At the r2SCAN level, the (01-11) surface of calcium lead copper sulfide Ca7PbCu16S16 (space group P-3m1) shows a surface energy of 0.3 J/m². At the HSE06 level, Sc3BrCl7 (space group Cm) shows a sizes of the largest moments within atomic spheres (Sc) of 0.22 μB.